DFT results

r²SCAN gives Sn3Ag in I4/mmm a unit cell volume (Z = 2) of 197.9 Å³.
SevenNet-l3i5 (machine-learned potential) gives ZnRhCl6 in R-3 a cell volume V (hexagonal axes) of 515.6 Å³, a number of atoms in the cell of 24 and a volume per atom of 21.49 Å³.
r²SCAN gives Zr2TaCN2 in I4mm a conventional cell volume of 142.1 Å³ and a number of atoms in the cell of 12.
r²SCAN gives PtMo3S4Te4 in R3m a unit-cell volume (hexagonal axes, Z = 3) of 822.0 Å³.
PET-MAD-S 1.6+D3(BJ) (machine-learned potential) predicts that NbMg4SbAs6 in Cm has a volume of the conventional unit cell (Z = 2) of 639.4 Å³.
PBE predicts that LaPtSi in P63/mmc has a unit cell volume of 135.1 Å³ and a number of atoms in the cell of 6.
r²SCAN+U predicts that CoF3 (cobaltic fluoride) in Pnma has a unit-cell volume (Z = 4) of 197.1 Å³ and a volume per atom of 12.32 Å³.
Stillinger-Weber (force field) gives Cd2Zn3S5 in R3m a unit cell volume (hexagonal axes) of 650.1 Å³ and a number of formula units Z of 3.
PBEsol gives GaAlSb2 in P3m1 a unit cell volume of 115.7 Å³ and a number of formula units Z of 1.
r²SCAN predicts that V2IrCu in P4/mmm has a volume of the unit cell of 52.73 Å³ and a number of atoms in the cell of 4.
r²SCAN predicts that FeYSi in P4/nmm has a unit-cell volume (6 atoms) of 110.3 Å³ and a volume per atom of 18.38 Å³.
r²SCAN gives monazite-type yttrium(III) phosphate a volume of the conventional unit cell (Z = 4) of 272.2 Å³.
EAM (force field) predicts that NiCo3 in Imm2 has a unit cell volume (8 atoms) of 88.69 Å³.
PBEsol gives Sr3AlO4F in I4/mcm a unit cell volume (Z = 4) of 500.5 Å³ and a volume per atom of 13.90 Å³.
MACE-MPA-0 (machine-learned potential) predicts that GaBiPbTe4 in I-4m2 has a cell volume of 489.9 Å³, a number of atoms in the cell of 14 and a volume per atom of 34.99 Å³.
MACE-MPA-0 (machine-learned potential) gives SnPbSeTe in R3m a unit cell volume (hexagonal axes) of 380.7 Å³ and a number of formula units Z of 3.
r²SCAN predicts that FeTa7 in Im-3m has a unit cell volume (16 atoms) of 272.6 Å³.
SOGGA predicts that AuCu in P6/mmm has a volume of the unit cell of 95.13 Å³ and a number of atoms in the cell of 6.
r²SCAN gives YSc2 in Cmcm a unit-cell volume (12 atoms) of 333.5 Å³.
r²SCAN gives La3PS2 in Immm a unit cell volume (Z = 2) of 315.9 Å³.
r²SCAN predicts that Zn4RuBa2 in I4/mmm has a unit cell volume of 404.5 Å³ and a number of formula units Z of 2.
HSE06 gives SnHf2N MAX phase a unit cell volume (8 atoms) of 133.0 Å³.
PBEsol gives AcCuF6 in C2/m a volume of the unit cell of 200.6 Å³ and a number of atoms in the cell of 16.
r²SCAN+rVV10 gives SrBa3O4 in Pm-3m a unit cell volume of 161.0 Å³ and a number of formula units Z of 1.